Q: What does r²SCAN give for GaMoSi5W2 [C2]?
A: The magnetic moment is 0.00 μB per formula unit.

Q: What does GGA-PBE give for spinel CdCr2S4?
A: The magnetic moment is 6.00 μB per formula unit.

Q: What does r²SCAN give for Ti6PdSb [P63/mmc]?
A: The magnetic moment is 1.05 μB per formula unit.

Task: estimate the r²SCAN result for AlO5WY [Pbam].
Answer: magnetic moment 0.00 μB per formula unit

Task: estimate the r2SCAN+rVV10 result for BaNiO6Te [P312].
Answer: magnetic moment 0.00 μB per formula unit

Task: estimate the r²SCAN result for natrochalcite Cu2H3NaO10S2.
Answer: magnetic moment 0.00 μB per formula unit

Q: What does r²SCAN give for AlRe2Zn [P4mm]?
A: The magnetic moment is 0.00 μB per formula unit.

Task: estimate the r²SCAN result for AlB4BiGa2O12 [C2].
Answer: magnetic moment 0.00 μB per formula unit

Q: What does r²SCAN give for AsPdTm [Pnma] (remark: 4f moments left out)?
A: The magnetic moment is 0.00 μB per formula unit.

Task: estimate the r2SCAN+rVV10 result for MgP3Rh6Si [P-6m2].
Answer: magnetic moment 0.00 μB per formula unit

Q: What does r²SCAN give for FeLi4O12SbTe2 [P1]?
A: The magnetic moment is 0.00 μB per formula unit.

Task: estimate the r²SCAN result for C2CsKPd [P4_12_12].
Answer: magnetic moment 0.00 μB per formula unit

Task: estimate the r²SCAN result for La11V4O26 [P-1] (remark: the magnetic order is undecided).
Answer: magnetic moment 1.00 μB per formula unit

Q: What does r²SCAN give for Co23Hf6 [Fm-3m]?
A: The magnetic moment is 33.35 μB per formula unit.

Task: estimate the r²SCAN result for Co3SiSn [Pnma].
Answer: magnetic moment 0.00 μB per formula unit

Task: estimate the r2SCAN+rVV10 result for AsCuIn2S2 [Cm].
Answer: magnetic moment 0.00 μB per formula unit

Q: What does vdW-DF3-opt2 give for LaRu4P12 [Im-3]?
A: The magnetic moment is 0.00 μB per formula unit.

Task: estimate the r²SCAN result for Ga2Pd2Ra [C2/c].
Answer: magnetic moment 0.00 μB per formula unit

Task: estimate the optB88-vdW result for O4RuTi [Cmmm] (remark: other calculations of this phase find no net moment).
Answer: magnetic moment 0.88 μB per formula unit

Q: What does GGA-PBEsol give for BaCr2HfO7 [Imma] (remark: another spin order may be lower)?
A: The magnetic moment is 4.00 μB per formula unit.

Task: estimate the HSE result for AgMnTe4Tl2 [I-42m] (remark: another spin order may be lower).
Answer: magnetic moment 4.44 μB per formula unit

Task: estimate the r²SCAN result for Al2Co2Ti [I4/mmm] (remark: another spin order may be lower).
Answer: magnetic moment 4.13 μB per formula unit

Q: What does r2SCAN+U give for Co2CuO5Si [C2/m]?
A: The magnetic moment is 0.00 μB per formula unit.

Task: estimate the r2SCAN+rVV10 result for AuGeSe3 [P-1].
Answer: magnetic moment 0.00 μB per formula unit